First-principles data

orthorhombic O3SnZn (Amm2) by WC => volume 17 Å³/atom
monoclinic As3BiS6 (P2_1/m), p-type carriers by HSE06 + spin-orbit coupling => thermopower S with 1e+18 carriers/cm³ at 600 K 650 μV/K, thermopower S with 1e+19 carriers/cm³ at 600 K 452 μV/K, thermopower S with 1e+20 carriers/cm³ at 600 K 256 μV/K, thermopower S with 1e+21 carriers/cm³ at 600 K 81 μV/K
CuCo2O4 (I41/amd) by r2SCAN+U => maximum atomic magnetic moment μ_max 0.67 μB, volume magnetization μ0M 0.00 T, energy advantage of parallel spin alignment over the best alternative arrangement -17 meV per magnetic atom
triclinic Br2Ni5O12Se4 (P-1) by r2SCAN, with a whole hole => absorption cross-section at the first O K-edge peak with a full core hole 1.749 Mb, position of the lowest-energy peak in the oxygen K-edge X-ray absorption spectrum calculated with a full 1s core hole 532.44 eV, first-inflection energy of the oxygen K absorption edge with a full 1s core hole 531.9 eV, photon energy of the most intense O 1s NEXAFS resonance with a full core hole 532.4 eV
C17H14N2O4 (P-1) by r2SCAN+rVV10 => effective mass of electrons at an angle of 15° to the normal of the ab plane 4.7 m₀, electron effective mass at 8° from the b axis 18 m₀
tetragonal Cl4Cs2O2Os (I4/mmm), (100) facet, film 10.8 angstroms in thickness by r2SCAN+rVV10 => surface electron affinity (EA) 4.5 eV
wurtzite BeSe (P63mc), +3% biaxial strain in the (11-20) plane by DD-r2SCANH => computed smallest direct gap 5.199 eV; vs lab value: unstrained BeSe (zincblende, F-43m): smallest direct gap = 5.5 eV (direct gap at zone centre)
La2Au6In (P-3m1) by r²SCAN => nearest-neighbour bond length d(Au–In) 2.77 angstrom, nearest-neighbour bond length d(La–Au) 3.23 angstrom
rhombohedral ordered Sr0.5Ca0.5Te0.5Se0.5 (R3m), Te-site F (F_Te) by r2SCAN+rVV10 with HSE06 band edges => (0/+1) charge transition level above the VBM 2.16 eV, (0/+1) charge transition level below the CBM 0.25 eV
orthorhombic BaBeBr4 (Pnna) by r2SCAN+rVV10 => formation energy per atom -1.8 eV per atom
Ti4PTe5 (C2/m) by r²SCAN => second-order elastic constant C11 101 GPa, second-order elastic constant C12 22.0 GPa, second-order elastic constant C13 18.5 GPa, second-order elastic constant C22 120 GPa, second-order elastic constant C23 39.4 GPa, second-order elastic constant C33 108 GPa
NbPd6Bi (P4/mmm) by r²SCAN => ε2 at 0.5 eV excluding the intraband (Drude) term 45, ε2 at 0.75 eV excluding the intraband (Drude) term 40, ε2 at 1 eV excluding the intraband (Drude) term 51, ε2 at 1.25 eV excluding the intraband (Drude) term 47, ε2 at 1.5 eV excluding the intraband (Drude) term 32, ε2 at 2 eV excluding the intraband (Drude) term 32
monoclinic AsBa3N (C2/m), p-type carriers by HSE06 + spin-orbit coupling => thermopower S with 1e+18 carriers/cm³ at 600 K 473 μV/K, thermopower S with 1e+19 carriers/cm³ at 600 K 282 μV/K, thermopower S with 1e+20 carriers/cm³ at 600 K 137 μV/K, thermopower S with 1e+21 carriers/cm³ at 600 K 92 μV/K
monoclinic F7Na3Np (Cm) by r2SCAN shifted to the HSE06 gap => 589 nm refractive index along an indicatrix axis inclined at 20° to a 1.42, refractive index (589 nm, 56° from c) 1.43, index of refraction for b-polarized light (589 nm) 1.44
orthorhombic Al4Ca3O10Zn (Pca2_1) by r²SCAN => mean Bader atomic volume of calcium 12.4 Å3, mean Bader atomic volume of zinc 10.8 Å3, mean Bader atomic volume of aluminum 3.5 Å3, mean Bader atomic volume of oxygen 16.7 Å3
tetragonal Ni5VZn4 (P4/mmm) by r²SCAN => second-order elastic constant C11 284 GPa, second-order elastic constant C12 95.9 GPa, second-order elastic constant C13 160 GPa, second-order elastic constant C33 220 GPa, second-order elastic constant C44 123 GPa, second-order elastic constant C66 58.3 GPa
tetragonal LaSe2Y (P4/mmm) by PBEsol => density 6.331 g/cm³, mean nearest-neighbour distance 2.934 angstrom, avg. distance from La to its 6 NNs 2.935 angstrom, avg. distance from Y to its 6 NNs 2.935 angstrom
CNb2Sn MAX phase (P6_3/mmc) by rVV10 => second-order elastic constant C33 242 GPa, second-order elastic constant C44 93.4 GPa, second-order elastic constant C66 74.1 GPa
triclinic Br4CsHg2 (P1) by r2SCAN+rVV10 => density 5.51 g/cm³, signed distance to the hull of all other phases (positive above) 54 meV per atom, E_coh 2.10 eV per atom
orthorhombic BiCo2Y6 (Immm) by r²SCAN => mean Bader atomic volume of yttrium 22.1 Å3, mean Bader atomic volume of cobalt 29.0 Å3, mean Bader atomic volume of bismuth 45.8 Å3
α-In2Se3 monolayer (octahedral In down) supported on TaC(100) by r2SCAN+rVV10 (remark: the sheet didn't stay whole) => work of separation without relaxation 1.395 J m-2, interfacial spacing 2.776 angstrom, work function Φ of the contact 3.642 eV
monoclinic AlSb3Se6 (P2_1/m) by r2SCAN+rVV10 => volume 28 Å³/atom
tetragonal CdPb3Se4 (I4/mmm) by WC => computed E_gap 0.0 eV
MnAuTe4 (P2/m) by r2SCAN+rVV10 => formation energy per atom -0.2 eV per atom